Calculated properties

ScCo2(10-10) surface in #194, thickness t = 12.4 Å by r2SCAN+rVV10 (remark: doubtful: it includes the strain energy of another functional's geometry) -> γ_surf 2.13 J/m^2